olivine-type cadmium orthogermanate, In(Cd) center by a hydrogen-like model (on r2SCAN's band mass) (remark: a hydrogen-like estimate) => dopant donor level below the conduction-band bottom, by HSE06 0.04 eV, defect's deepest level by HSE06, from the nearer band edge 0.04 eV